Simulation summary

With r²SCAN, we obtain for CsVIO6 in P312 a volume of the unit cell of 155.2 Å³ and a number of atoms in the cell of 9.

With SevenNet-0+D3(BJ) (machine-learned potential), we obtain for C₄H₁₁NO₂S in Pmn2₁ a cell volume of 315.6 Å³ and a number of atoms in the cell of 38.

With PET-MAD-S 1.6 (machine-learned potential), we obtain for ordered GaP₀.₇₅As₀.₂₅ in Amm2 a volume of the conventional unit cell of 333.6 Å³ and a number of atoms in the cell of 16.

With r²SCAN, we obtain for BeNaKGeCl₆ in R3 a cell volume (hexagonal axes) of 833.2 Å³ and a number of formula units Z of 3.

Calculations on Fe6NiGe in C2/m with r²SCAN yield a volume of the conventional unit cell (Z = 2) of 190.2 Å³ and a volume per atom of 11.89 Å³.

Calculations on HfSrSi₃O₉ in P-6c2 with r²SCAN yield a unit-cell volume of 381.1 Å³, a number of formula units Z of 2 and a volume per atom of 13.61 Å³.

Calculations on PtSr₂Se in P4/mmm with PET-MAD-S 1.6+D3(BJ) (machine-learned potential) yield a unit cell volume of 116.5 Å³ and a number of atoms in the cell of 4.

With SevenNet-0 (machine-learned potential), we obtain for Sc3GaN4 in R-3m a unit-cell volume (hexagonal axes, 24 atoms) of 263.0 Å³.

With r²SCAN, we obtain for TiHfB₃ in Cmcm a unit cell volume (Z = 4) of 204.0 Å³.

With LDA, we obtain for ordered In₀.₅Al₀.₅P₀.₅Sb₀.₅ in Pmm2 a volume of the unit cell of 105.2 Å³, a number of atoms in the cell of 4 and a volume per atom of 26.31 Å³.

Calculations on Rb2ZnPo2 in Ibam with r²SCAN yield a cell volume (Z = 4) of 838.9 Å³.

Calculations on MnO(OH) in P21 with r²SCAN yield a cell volume (Z = 2) of 66.08 Å³.

With HSE12, we obtain for LaPt2ZnAg in F222 a unit cell volume (Z = 4) of 405.1 Å³ and a volume per atom of 20.26 Å³.

Calculations on PdIr₃Fe₃Mn in C2/m with r²SCAN yield a unit cell volume of 219.2 Å³, a number of atoms in the cell of 16 and a volume per atom of 13.70 Å³.

Calculations on Cd₂MgS₃ in Immm with LDA yield a unit-cell volume of 226.3 Å³, a number of formula units Z of 2 and a volume per atom of 18.86 Å³.

With PBEsol, we obtain for CaCuP in P-62m a cell volume (9 atoms) of 151.5 Å³.